Formula; Symmetry; Theory; Density [g/cm³]; Cohesive energy [eV/atom]; States at Fermi level [per eV per atom]
Li3SrPd; P-1; r²SCAN; 3.05; 2.35; 0.397